Simulation summary

- (100) BaMgAg surface (No. 139), 11.8 Å film: r2SCAN+SOC D(E) averaged from about 0.2 eV below to about 0.2 eV above EF 0.696 states/eV per atom
- (100) FeCoGa surface (No. 107), 5.7 Å film: r2SCAN D(E) averaged from about 0.2 eV below to about 0.2 eV above EF 0.575 states/eV per atom, largest on-site spin moment 2.920 μB
- VNi (P4/mmm): rMS-RPBEl D(E) averaged from about 0.2 eV below to about 0.2 eV above EF 0.896 states/eV per atom, average band velocity magnitude at EF 3.701 10⁵ m/s
- W4Ni (No. 87), -3% biaxial strain in the (001) plane: OFR2 D(E) averaged from about 0.2 eV below to about 0.2 eV above EF 0.782 states/eV per atom
- Zr3IrAu2Zn3 (P-62m), on the lattice of Zr3IrNi2Zn3: PBEsol D(E) averaged from about 0.2 eV below to about 0.2 eV above EF 0.701 states/eV per atom
- Hf2Ru (No. 123), on the lattice of Ta2Ru: r2SCAN D(E) averaged from about 0.2 eV below to about 0.2 eV above EF 0.697 states/eV per atom
- CrTa2NbN4 (No. 160): OFR2 D(E) averaged from about 0.2 eV below to about 0.2 eV above EF 0.407 states/eV per atom, electron spin polarization in an energy window around EF 2.53 %, largest on-site spin moment 2.592 μB
- Ni2CuGa (No. 123), +6.75% shear strain between [110] and [001]: r2SCAN+SOC D(E) averaged from about 0.2 eV below to about 0.2 eV above EF 0.326 states/eV per atom, energy difference ΔE with respect to the unstrained lattice 20.53 meV per atom, τ 8.534 GPa
- Pt3Cd2Cu (No. 164): OFR2 D(E) averaged from about 0.2 eV below to about 0.2 eV above EF 0.539 states/eV per atom
- Sc3Zn4Si2 (No. 189): r2SCAN+SOC D(E) averaged from about 0.2 eV below to about 0.2 eV above EF 0.343 states/eV per atom
- YFeGe2 (R-3m), (11-20) surface, 8.0 Å film: HSE06 (remark: not the ground state) D(E) averaged from about 0.2 eV below to about 0.2 eV above EF 0.237 states/eV per atom, electron spin polarization in an energy window around EF -20.02 %, largest on-site spin moment 2.917 μB
- MgLaCu2 (No. 166): r2SCAN+SOC D(E) averaged from about 0.2 eV below to about 0.2 eV above EF 0.696 states/eV per atom, average band velocity magnitude at EF 4.718 10⁵ m/s
- MnFe2Pd3 (No. 123): PBEsol (remark: not the ground state) D(E) averaged from about 0.2 eV below to about 0.2 eV above EF 0.680 states/eV per atom, electron spin polarization in an energy window around EF -56.92 %, isotropic shear modulus μ (Hill approximation) 80.08 GPa, Young's modulus (Voigt–Reuss–Hill average) 209.3 GPa, elastic stiffness c11 310.8 GPa, elastic stiffness c12 71.85 GPa
- (010) LaRh2Zn5 surface (No. 71), 7.5 Å film: HSE06 D(E) averaged from about 0.2 eV below to about 0.2 eV above EF 0.390 states/eV per atom
- (100) WFe2Ni surface (No. 119), 5.4 Å film: r2SCAN+rVV10 D(E) averaged from about 0.2 eV below to about 0.2 eV above EF 0.814 states/eV per atom, electron spin polarization in an energy window around EF -46.72 %, largest on-site spin moment 3.083 μB
- Zr2SbP (P63/mmc), (11-20) surface, 9.5 Å film: PBEsol D(E) averaged from about 0.2 eV below to about 0.2 eV above EF 0.453 states/eV per atom